Simulation summary

MgCd3Te4 (R3m); PET-OMAD-S+D3(BJ) (machine-learned potential); formation energy -0.39 eV/atom